DFT results

## CuAlS2 [R3m]
HSE06 results
ΔHf: -0.86 eV atom⁻¹